First-principles data

compound; method; result
trigonal SiO2(01-11) deposited on trigonal GaPO4(10-12); r²SCAN+rVV10; minimum atom–atom distance between film and substrate 1.55 angstrom
hexagonal Pt2Si3(10-10) deposited on orthorhombic Sb2Se3(100); r²SCAN+rVV10; "minimum atom–atom distance between film and substrate 2.31 angstrom; interface dipole potential 0.41 eV"
orthorhombic Nb3B4(101) deposited on cubic In2O3(110); r²SCAN+rVV10; "minimum atom–atom distance between film and substrate 1.85 angstrom; interface dipole potential -0.292 eV"
hexagonal Cd(0001) deposited on cubic CeO2(111); r²SCAN+rVV10; "minimum atom–atom distance between film and substrate 2.32 angstrom; interface dipole potential -0.523 eV"